Compound & Space group & Case & Theory & Result \\
\hline
ordered Ba$_{0.5}$Ca$_{0.5}$RuO$_4$ & R$\bar{3}$, rhombohedral & - & r²SCAN & electron density of states mass 10 m_e; effective density of conduction states at 300 K 7.9e+20 per cm³; distance to the next conduction band of its spin 0.00 eV; hole mass 14 m_e; hole density of states mass 13 m_e; effective density of valence states at 300 K 1.2e+21 per cm³ \\
ThCo2As2 & P4/nmm & - & r²SCAN & shear modulus 81 GPa; Young's modulus 208 GPa \\
BaSeBr & Immm, orthorhombic & - & r²SCAN & calculated smallest direct gap 2.120 eV \\
Cu$_3$CdHfO$_6$ & R3m, rhombohedral & - & PBEsol & volume 12.7 Å³/atom \\
HfZr3Ru4 & R-3m & (11-20) surface, ending in HfZr3Ru4 over HfZr3Ru4 & r²SCAN & surface energy 2.35 J/m2 \\
NiPt & Pmma, orthorhombic & 3 GPa & PBEsol+DMFT & largest lasting moment of a d shell in the paramagnet 0.360 μB; largest instantaneous moment of a d shell 1.068 μB; mass enhancement of the quasiparticles 1.671 \\
AgIn(SO$_4$)$_2$ & C2/m, monoclinic & Sn$_\text{In}$ defect & r²SCAN with HSE06 band edges & zero phonon line (electron capture at charge 0) 2.20 eV; relaxation energy (electron capture at charge 0) 1.58 eV; mean phonon energy (electron capture at charge 0) 61 meV; lower bound on the Huang Rhys factor (electron capture at charge 0) 25.8; classical barrier to nonradiative capture (electron capture at charge 0) 0.06 eV \\
Mg$_2$Rh$_3$In & Cmmm, orthorhombic & - & PBEsol & lowest optical phonon at the zone centre (negative if imaginary) 79.40 cm⁻¹ \\